Simulation summary

Task: estimate the r2SCAN+rVV10 result for the random-alloy phase of GeSe$_{1.792}$S$_{0.208}$ (Fdd2).
Answer: avg. NN spacing (Ge–Se) 2.37 Å and avg. NN spacing (Ge–S) 2.24 Å